Within r2SCAN+rVV10 with HSE06 band edges, the Ca2AsI(10-14) (R-3m)/NaF(100) (Fm-3m) heterointerface is found to have a VBO (Ca2AsI − NaF) of 5.78 eV and a CBO (Ca2AsI − NaF) of -0.96 eV.
La on Hg's site in MgHgTe2 (I-42d) (in the growth that favours it most) was studied in r2SCAN+rVV10 with HSE06 band edges, where its defect formation energy at the valence band maximum (q = +1) equals 0.66 eV and its defect formation energy at the valence band maximum (q = -1) equals 3.62 eV.
Within DFT-r2SCAN, monoclinic AuBa2Ir (P21/m) is found to have a second-order elastic constant C44 of 16.0 GPa, a second-order elastic constant C55 of 15.0 GPa, a second-order elastic constant C66 of 16.7 GPa, a second-order elastic constant C15 of -8.6 GPa, a second-order elastic constant C25 of -1.7 GPa and a second-order elastic constant C35 of 0.7 GPa.
Within DFT-r2SCAN, tetragonal ordered MgSn0.5Si0.5N2 (I-42m) is found to have an average linear CTE at 1300 K of 6.7 ×10⁻⁶ K⁻¹.
orthorhombic Mg14NiY (Amm2) was studied in DFT-r2SCAN, where its zz component of the Y electric-field-gradient tensor in its principal axis system equals 3.71 ×10²¹ V/m², its (Vxx − Vyy)/Vzz at the Y site equals 0.80, its zz component of the Ni electric-field-gradient tensor in its principal axis system equals -0.79 ×10²¹ V/m², its (Vxx − Vyy)/Vzz at the Ni site equals 0.44, its absolute value of the nuclear quadrupole coupling constant of nickel equals 3.08 MHz and its highest nuclear quadrupole resonance frequency of nickel equals 1.59 MHz.
Within DFT-r2SCAN, trigonal AgCs2H6Ir (P-3m1) is found to have an average Cs Bader charge of 0.81 e, an average Ir Bader charge of 0.11 e, an average Ag Bader charge of 0.22 e and an average H Bader charge of -0.33 e.
rhombohedral NSTa (R-3m) was studied in r2SCAN+rVV10, where its G-modulus equals 33.2 GPa, its E equals 85.5 GPa, its Poisson coefficient equals 0.29, its D_calc equals 8.11 g/cm^3, its bulk modulus (K) equals 48.7 GPa and its universal anisotropy index (5G_V/GR + KV/KR − 6) equals 7.0.
Within r2SCAN+rVV10, monoclinic C12H8Cl2FeN4 (P21/c) is found to have a lowest spin-wave speed c_min of 0.24 km/s.
Y3Ni2PdAl3 (P-62m) was studied in DFT-r2SCAN, where its absolute value of the nuclear quadrupole coupling constant of aluminum equals 0.366 MHz and its highest nuclear quadrupole resonance frequency of aluminum equals 0.109 MHz.
The (0001) face of rhombohedral BeOsPt7Si3 (R3m) was studied in DFT-r2SCAN, where its surface energy σ equals 1.85 J/m2.
Within DFT-r2SCAN, orthorhombic Sc2Se4Y (Cmcm) is found to have an average imaginary part of the interband relative permittivity (800–2500 nm) of 7.4.
Within r2SCAN+rVV10, monoclinic Bi8K2Se13 (C2/m) is found to have a K0 of 34 GPa.